First-principles data

Within r²SCAN+rVV10, La3Y2Se6 (R-3m) is found to have an energy above the convex hull of 74 meV/atom, a cohesive energy of 5.60 eV per atom, a density of states at the Fermi energy of 0.39 per eV per atom, a bare Sommerfeld coefficient of 10.2 mJ/(mol K²) and a calculated density of 5.70 g cm⁻³.

Ba2FeInO5 (Cmc21) was studied in r²SCAN+U, where its S_vib(50 K) equals 24.3 J/(mol K), its S_vib(100 K) equals 73.8 J/(mol K), its S_vib(200 K) equals 164.7 J/(mol K), its S_vib(298 K) equals 234.9 J/(mol K), its S_vib(600 K) equals 378.0 J/(mol K) and its S_vib(1000 K) equals 489.6 J/(mol K).

Within r²SCAN, Sr3Ga2Al (P21/c) is found to have an energy above the convex hull of 67 meV/atom, a cohesive energy of 2.80 eV per atom, a density of states at the Fermi energy of 0.50 per eV per atom, a bare Sommerfeld coefficient of 7.08 mJ/(mol K²) and a calculated density of 3.91 g cm⁻³.

Within r²SCAN, PtAl with Ni on 2 of 12 Pt sites is found to have a relative formation volume of -6.90 %, a formation enthalpy of -1.031 eV/atom and a signed distance to the convex hull of competing phases (negative if stable) of 0.0068 eV/atom.

Within r²SCAN, C15 CaIr2 is found to have an energy above the convex hull of 21 meV/atom, a cohesive energy of 5.97 eV per atom, a density of states at the Fermi energy of 0.61 per eV per atom, a bare Sommerfeld coefficient of 4.32 mJ/(mol K²), a calculated density of 13.21 g cm⁻³ and a formation energy E_f calculated with spin–orbit coupling (SOC) of -0.534 eV per atom.

Within r²SCAN+rVV10, CrTa2Se6 (C2/m) is found to have an energy above the convex hull of 10 meV/atom, a cohesive energy of 4.94 eV per atom, a density of states at the Fermi energy of 0.26 per eV per atom, a bare Sommerfeld coefficient of 5.58 mJ/(mol K²), a calculated density of 7.22 g cm⁻³ and a formation energy E_f calculated with spin–orbit coupling (SOC) of -0.864 eV per atom.

ZrPt2Ag (P4/mmm) was studied in r²SCAN, where its energy above the convex hull equals 75 meV/atom, its cohesive energy equals 5.77 eV per atom, its density of states at the Fermi energy equals 0.27 per eV per atom, its bare Sommerfeld coefficient equals 2.52 mJ/(mol K²), its calculated density equals 14.2 g cm⁻³ and its formation energy E_f calculated with spin–orbit coupling (SOC) equals -0.761 eV per atom.

Ni15CuSb4 (P4/mmm) was studied in r²SCAN, where its energy above the convex hull equals 35 meV/atom, its cohesive energy equals 4.26 eV per atom, its density of states at the Fermi energy equals 0.52 per eV per atom, its bare Sommerfeld coefficient equals 24.4 mJ/(mol K²), its calculated density equals 9.74 g cm⁻³ and its formation energy E_f calculated with spin–orbit coupling (SOC) equals -0.064 eV per atom.

CaPbMo2O8 (I-4) was studied in PBEsol, where its orientationally averaged electronic relative permittivity εr,∞ equals 4.825, its isotropically averaged linear thermal expansion coefficient (TEC) at 300 K equals 13.83 ppm/K, its Gruneisen gamma at 300 K equals 1.366, its Cp at 300 K equals 236.3 J/(mol K), its absolute entropy at 298.15 K equals 284.2 J/(mol K) and its n_avg (long-wavelength limit, mean over directions) equals 2.197.

HfNbC2 (P4/mmm) was studied in r²SCAN, where its energy above the convex hull equals 16 meV/atom, its cohesive energy equals 7.87 eV per atom, its density of states at the Fermi energy equals 0.29 per eV per atom, its bare Sommerfeld coefficient equals 2.72 mJ/(mol K²), its calculated density equals 10.38 g cm⁻³ and its formation energy E_f calculated with spin–orbit coupling (SOC) equals -0.864 eV per atom.

Within r²SCAN, La4GeBi (P21/m) is found to have an energy above the convex hull of 93 meV/atom, a cohesive energy of 4.41 eV per atom, a density of states at the Fermi energy of 0.73 per eV per atom, a bare Sommerfeld coefficient of 10.32 mJ/(mol K²), a calculated density of 7.19 g cm⁻³ and a formation energy E_f calculated with spin–orbit coupling (SOC) of -0.746 eV per atom.

Ba8RhIn2 (C2/m) was studied in r²SCAN, where its energy above the convex hull equals 57 meV/atom, its cohesive energy equals 2.69 eV per atom, its density of states at the Fermi energy equals 0.69 per eV per atom, its bare Sommerfeld coefficient equals 17.9 mJ/(mol K²) and its calculated density equals 5.02 g cm⁻³.